hexagonal tungsten trioxide (P6/mmm); DFT (LDA); conventional cell volume (12 atoms) 176.5 Å³; volume per atom 14.71 Å³
GaAl3N3As (Pm); DFT (r2SCAN); conventional cell volume 105.1 Å³; number of atoms in the cell 8; volume per atom 13.14 Å³
CaCuP (P63/mmc); DFT (PBEsol); conventional cell volume (6 atoms) 107.0 Å³
monoclinic Rb<sub>3</sub>KAs<sub>2</sub>O<sub>5</sub> (Cm); DFT (r2SCAN); conventional cell volume 460.7 Å³; number of atoms in the cell 22
orthorhombic RbVO(SO<sub>4</sub>)<sub>2</sub> (P2<sub>1</sub>2<sub>1</sub>2<sub>1</sub>); DFT (r2SCAN); conventional cell volume 745.2 Å³; number of atoms in the cell 52
orthorhombic Ti<sub>2</sub>N<sub>2</sub>ClBr (Pmm2); MACE-MPA-0+D3(BJ) (machine-learned potential); conventional cell volume 104.1 Å³; number of formula units Z 1; volume per atom 17.34 Å³
cubic PtIn<sub>2</sub> (Fm-3m); MACE-MPA-0 (machine-learned potential); conventional cell volume 271.9 Å³; number of atoms in the cell 12
trigonal zirconium silicate (P-3m1); SevenNet-l3i5 (machine-learned potential); conventional cell volume 276.0 Å³; number of atoms in the cell 12